Calculated properties

Formula  Space group  Method  n-type DOS effective mass [m_0]  300 K effective density of conduction-band states N_C [cm^-3]  gap to the next-higher conduction band [eV]  Hole eff. mass [m_0]  Effective hole mass for density of states calculations [m_0]  Effective DOS N_v (T = 300 K) [cm^-3]
KPH₂Cl₈  P1̄, no. 2  r²SCAN+rVV10  4.0  2e+20  3.28  5.2  7.7  5.4e+20